Simulation summary

- LiNiZn [Cmmm, orthorhombic]: r2SCAN meta-GGA heat of formation -0.14 eV atom⁻¹